Crystal, Space group, Theory, Remark, Result
trigonal HgAlTeI, P3m1, DFT (PBEsol), doubtful: it relaxed to a cell whose proportions differ from the given one's by over 8%, conventional cell volume 139.0 Å³; number of atoms in the cell 4
AgAuSnO2, C2/c, DFT (PBEsol), -, conventional cell volume (20 atoms) 325.8 Å³
monoclinic SnSiO4, P2, DFT (PBEsol), -, conventional cell volume (18 atoms) 267.1 Å³
hexagonal LaPtGa, P-62m, r2SCAN meta-GGA, -, conventional cell volume 195.1 Å³; number of formula units Z 3
monoclinic AgAuCl4, C2/c, r2SCAN meta-GGA, -, conventional cell volume (24 atoms) 634.3 Å³; volume per atom 26.43 Å³
monoclinic MgSbSe2I, C2/m, r2SCAN+rVV10, -, conventional cell volume (20 atoms) 551.8 Å³; volume per atom 27.59 Å³
monoclinic Ba3Al2GeSi, C2/c, DFT (PBEsol), -, conventional cell volume (28 atoms) 860.8 Å³
orthorhombic ZrWC2, Pmm2, DFT (PBE), -, conventional cell volume (4 atoms) 47.77 Å³; volume per atom 11.94 Å³
wurtzite ZnS, P63mc, DFT (PBEsol), -, conventional cell volume 76.69 Å³; number of atoms in the cell 4
K7Si3C32F21, P1, r2SCAN+rVV10, -, conventional cell volume (63 atoms) 833.5 Å³
monoclinic LiZnBeAlSe4, Pc, r2SCAN+rVV10, -, conventional cell volume 337.1 Å³; number of atoms in the cell 16
cubic CoCuIn2, Fm-3m, PET-OMat-S (machine-learned potential), -, conventional cell volume 257.3 Å³; number of formula units Z 4